DFT results

crystal	symmetry	functional	remark	energy of mixing from Sb2Te3 and Bi2Te3 in the P-3m1 structure [meV/atom]
BiSbTe3	C2/m, monoclinic	HSE06+D3(BJ)	doubtful: it includes the strain energy of another functional's geometry	1.433